## (BCl3)(BI2Cl) in Pm
HSE06 hybrid DFT results
calculated minimum direct band gap: 4.25 eV
calculated band gap with SOC: 3.83 eV
calculated minimum direct band gap with spin-orbit coupling: 4.08 eV

## SrSm2S2F4 in I4/mmm
HSE06 hybrid DFT results
remark: 4f levels left out
calculated minimum direct band gap: 2.60 eV
calculated band gap with SOC: 2.52 eV